compound  symmetry  case  method  remark  result  experiment
P213 CoSi(100) on Fm-3m VN(100)  -  -  r²SCAN+rVV10  -  work of separation 1.78 J/m²; shortest distance across 1.88 Å; contact potential 0.83 eV  -
RbCaPO4  #11  -  r2SCAN meta-GGA  -  hole mass (along b) 8.6 m_e; hole mass (normal to the bc plane) 9.4 m_e; hole mass (along c) 26 m_e  -
In2MoO6  #136  -  r2SCAN meta-GGA  -  electron mass (in the ab plane) 1.1 m_e; electron mass (along c) 0.42 m_e  -
C7H4O2SZn  #15  -  r²SCAN+rVV10  -  volume 11.7 Å³/atom  -
Pd7GeSb2  #139  -  r2SCAN meta-GGA  -  shear modulus 48.1 GPa; Young's modulus 130 GPa; Poisson ratio 0.35; density 10.1 g/cm³; hydrostatic bulk modulus 146 GPa; universal anisotropy index 1.1  -
In2Sb2S  #166  -  rev-vdW-DF2  -  calculated band gap 0.00 eV  -
1L-antimonene/1L-SnS2  -  -  r²SCAN+rVV10  unreliable, as it has next to no gap  binding energy 11.54 meV/Å²; spacing 3.61 Å; interface dipole -0.052 eV  -
Ba2Ca(PO4)2  #12  -  r2SCAN meta-GGA  -  field gradient Vzz (Ba) 8.55 ×10²¹ V/m²; field gradient's asymmetry (Ba) 0.85; quadrupole coupling size (Ba) 48.8 MHz; highest NQR line (Ba) 27.2 MHz; field gradient Vzz (Ca) 12.2 ×10²¹ V/m²; field gradient's asymmetry (Ca) 0.22  -
Y3Ag3SbS8  #166  -  r2SCAN meta-GGA  metallic, and in good metals electrons carry most of the heat  bulk over shear modulus 3.25; longitudinal sound speed 4.25 km/s; transverse sound speed 1.98 km/s; mean sound speed 2.23 km/s; Debye temperature 235 K; minimum lattice thermal conductivity 0.57 W/(m K)  -
Cs4I3Cl  Cmmm  -  r²SCAN+rVV10  -  hole mass (along c) 2.0 m_e; hole mass (along a) 38 m_e  -
rhodochrosite (MnCO3)  -  -  r2SCAN meta-GGA  -  energy of formation -1.74 eV/atom  formation enthalpy -894.1 kJ/mol (rhodochrosite, 298.15 K)
parawollastonite (CaSiO3)  #14  -  r2SCAN meta-GGA  -  electrons per atom (filled shells, Si 3p) 0.9; band centre from the valence band top (filled shells, Si 3p) -3.81 eV; electrons per atom (filled shells, O 2p) 5.2; band centre from the valence band top (filled shells, O 2p) -2.05 eV  -
C30H41KO6Si  #160  -  r²SCAN+rVV10  -  electrons per atom (filled shells, K 3p) 6.0; band centre from the valence band top (filled shells, K 3p) -13.17 eV; electrons per atom (filled shells, H 1s) 0.7; band centre from the valence band top (filled shells, H 1s) -6.16 eV; electrons per atom (filled shells, Si 3p) 2.1; band centre from the valence band top (filled shells, Si 3p) -3.01 eV  -
cubic Cu3Au(100) on a tetragonal LaSF(101) substrate, coincidence cell 3  -  -  r²SCAN+rVV10 with HSE06 band edges  this method failed a lab check: a barrier's change between two metals on one substrate  electron barrier -0.0381 eV; hole barrier 2.39 eV  -
CuZn2Al  #59  -  r2SCAN meta-GGA  -  interband ε2 (3 eV) 18; interband ε2 (5 eV) 4.6  -
RbMn2Br6  C2/m  -  HSE06 hybrid DFT  -  calculated band gap 0.71 eV  -
NiCO4  P21  -  HSE06 hybrid DFT  -  calculated least direct gap 3.52 eV  -
Ac2HgF8  #12  -  r2SCAN meta-GGA  -  energy above hull 37 meV/atom; cohesive energy 5.05 eV/atom; density 8.33 g/cm³; formation energy with spin-orbit coupling -3.721 eV/atom  -
La2Ru3Ge5  #72  -  r²SCAN + spin-orbit coupling  The undoped crystal's own electrons and holes change the coefficient by 10 μV/K or more up to 10²¹ per cm³ at 300 K, up to 10²¹ at 600 K and up to 10²¹ at 900 K, and the second set's often at heavier doping and lower temperature too. Those values hang on the overlap, and on giving electrons and holes the same relaxation time. HSE06 gives these bands no gap  undoped Seebeck coefficient with scattering by density of states (300 K) -10 μV/K; undoped Seebeck coefficient with scattering by density of states (600 K) -10 μV/K; undoped Seebeck coefficient with scattering by density of states (900 K) -7 μV/K  -
Si(001) contacted by RhBi2  -  -  r2SCAN meta-GGA  -  interface energy 0.38 J/m²  -
AcRhH6  #166  Ni-for-Rh substitution, 1 in every 4 substituted  r2SCAN meta-GGA  doubtful: the moment doesn't fit the electron count, so bands are partly filled on this k-mesh  net spin moment of the cell 0.627 μB; largest spin moment on one atom 0.225 μB  -
Ti3VC2(010) surface  #74  Ti termination above TiVC2  r2SCAN meta-GGA  -  work function 3.48 eV  -
Cd2SnS4  #121  -  HSE06 hybrid DFT  -  calculated band gap 2.67 eV  -
Ta9VO25  #82  -  r2SCAN meta-GGA  -  volume 13.5 Å³/atom  -
Ti3CSb  #62  -  r²SCAN+rVV10  -  energy of formation -0.80 eV/atom  -
VNi2Rh6  C2/m  -  r2SCAN meta-GGA  -  elastic constant (C46) 1.4 GPa  -
CaLaO(BO3)  #62  -  r2SCAN meta-GGA  -  electron density of states mass 0.66 m_e; effective density of conduction states at 300 K 1.3e+19 per cm³; distance to the next conduction band 0.31 eV; hole mass 1.9 m_e; hole density of states mass 2.1 m_e; effective density of valence states at 300 K 7.7e+19 per cm³  -
film of tetragonal SrO2(001) on cubic K2PtCl6(100)  -  -  r²SCAN+rVV10  -  work of separation 0.21 J/m²; shortest distance across 2.93 Å; interface dipole -0.02 eV  -
Cu2Ga2Te3S  C2  electrons  r²SCAN + spin-orbit coupling  The undoped crystal's own electrons and holes change the coefficient by 10 μV/K or more up to 10¹⁸ per cm³ at 900 K, and the second set's often at heavier doping and lower temperature too. Those values hang on the gap, and on giving electrons and holes the same relaxation time. r2SCAN usually makes a gap too narrow. HSE06 gives these bands a gap of 1.36 eV  highest power factor over relaxation time (300 K) 7.5 ×10¹⁰ W/(m K² s); highest power factor over relaxation time (600 K) 25 ×10¹⁰ W/(m K² s); highest power factor over relaxation time (900 K) 44 ×10¹⁰ W/(m K² s)  -
orthorhombic BaSiO3  -  -  HSE06 hybrid DFT  -  electronic permittivity 2.75; refractive index 1.66; birefringence 0.006; reflectance below the gap 0.061; electronic polarisability 7.06 Å³ per formula unit  refractive index 1.67
C2H10N2O5  #18  (100) in-plane biaxial strain of +0.8%  RS-DDH  -  calculated smallest direct gap 7.534 eV  -
Ga4As4H4IBr3  #6  -  r²SCAN+rVV10  -  shear modulus 16 GPa; Young's modulus 40 GPa  -